First-principles data

* hexagonal Al3BS2 (P6_3/mmc): r2SCAN with the gap of HSE06, with independent particles film extinction coefficient at 532 nm 0.01, film n at 532 nm 2.61